DFT results

BiRuTaO7 [Pnma] by r²SCAN+rVV10 => unit-cell volume (80 atoms) 974.4 Å³
TiTaZrAl5 [P4/mmm] by r²SCAN-L => volume of the unit cell 133.1 Å³, number of atoms in the cell 8